RbCu2VSeS3 in Ama2
functional: DFT-r2SCAN
cell volume (32 atoms): 761.0 Å³

RbInS2 in C2/c
functional: r²SCANh
cell volume (64 atoms): 1921 Å³

Ir3Si in Fm-3m
functional: MACE-MPA-0 (machine-learned potential)
cell volume: 230.9 Å³
number of atoms in the cell: 16

La2ScGa3 in P6_3/mmc
functional: DFT-r2SCAN
cell volume: 282.4 Å³
number of atoms in the cell: 12

SrClF5 in P-1
functional: PBE0
cell volume (Z = 2): 248.2 Å³

In4NP2As in C2
functional: PET-OMat-S (machine-learned potential)
cell volume (Z = 4): 769.4 Å³

V2PtSi2 in P4/mbm
functional: DFT-PBEsol
cell volume (Z = 2): 132.3 Å³
volume per atom: 13.23 Å³

Mo2ZnN in P6_3/mmc
functional: DFT-PBE
cell volume: 102.1 Å³
number of atoms in the cell: 8